## Co2NiGe2 [Pmma]
DFT-r2SCAN results
shear modulus: 98.1 GPa
modulus of elasticity in tension: 251 GPa
ν: 0.28
mass density: 8.71 g/cm3
bulk modulus −V(∂P/∂V): 191 GPa
Ranganathan–Ostoja-Starzewski anisotropy index: 0.33

## cubic CrMnRuGe [F-43m, cubic]
DFT-r2SCAN results
shear modulus: 73.8 GPa
modulus of elasticity in tension: 192 GPa
ν: 0.30
mass density: 8.63 g/cm3
bulk modulus −V(∂P/∂V): 164 GPa
Ranganathan–Ostoja-Starzewski anisotropy index: 2.1

## Sr3HoRhO6 [R-3c]
DFT-r2SCAN results
shear modulus: 66.3 GPa
modulus of elasticity in tension: 168 GPa
ν: 0.27
mass density: 6.69 g/cm3
bulk modulus −V(∂P/∂V): 118 GPa
Ranganathan–Ostoja-Starzewski anisotropy index: 0.31

## orthorhombic Ta4Cr3Os [Pmmm, orthorhombic], spin polarisation off
DFT-r2SCAN results
shear modulus: 105 GPa
modulus of elasticity in tension: 277 GPa

## monoclinic Ca2MnNb2O8 [C2/c, monoclinic]
r2SCAN+U results
shear modulus: 42.4 GPa
modulus of elasticity in tension: 114 GPa
ν: 0.34
mass density: 4.56 g/cm3
bulk modulus −V(∂P/∂V): 114 GPa
Ranganathan–Ostoja-Starzewski anisotropy index: 0.74

## tetragonal Mn2Ir5AlB2 [P4/mbm, tetragonal]
DFT-r2SCAN results
shear modulus: 131 GPa
modulus of elasticity in tension: 334 GPa

## monoclinic C4H8N2O [P21/c, monoclinic]
r2SCAN+rVV10 results
shear modulus: 7.4 GPa
modulus of elasticity in tension: 19.3 GPa
ν: 0.30
mass density: 1.44 g/cm3
bulk modulus −V(∂P/∂V): 14.9 GPa
Ranganathan–Ostoja-Starzewski anisotropy index: 3.4

## SrY3Ru [P63/mmc]
DFT-r2SCAN results
shear modulus: 21.6 GPa
modulus of elasticity in tension: 52.9 GPa
ν: 0.23
mass density: 4.61 g/cm3
bulk modulus −V(∂P/∂V): 32.3 GPa
Ranganathan–Ostoja-Starzewski anisotropy index: 0.15

## CoPd2 [Immm]
DFT-r2SCAN results
shear modulus: 59.6 GPa
modulus of elasticity in tension: 160 GPa
ν: 0.35
mass density: 10.8 g/cm3
bulk modulus −V(∂P/∂V): 174 GPa
Ranganathan–Ostoja-Starzewski anisotropy index: 2.1

## orthorhombic Rb2P2S6 [Immm, orthorhombic]
r2SCAN+rVV10 results
shear modulus: 8.4 GPa
modulus of elasticity in tension: 21.1 GPa
ν: 0.26
mass density: 2.65 g/cm3
bulk modulus −V(∂P/∂V): 13.9 GPa
Ranganathan–Ostoja-Starzewski anisotropy index: 1.4

## orthorhombic Co2FeF8 [Fmm2, orthorhombic]
r2SCAN+U results
shear modulus: 39.3 GPa
modulus of elasticity in tension: 106 GPa
ν: 0.35
mass density: 4.50 g/cm3
bulk modulus −V(∂P/∂V): 114 GPa
Ranganathan–Ostoja-Starzewski anisotropy index: 1.9

## Cs2TaSBr5 [I4mm]
r2SCAN+rVV10 results
shear modulus: 8.4 GPa
modulus of elasticity in tension: 21.4 GPa
ν: 0.27
mass density: 4.88 g/cm3
bulk modulus −V(∂P/∂V): 15.6 GPa
Ranganathan–Ostoja-Starzewski anisotropy index: 0.71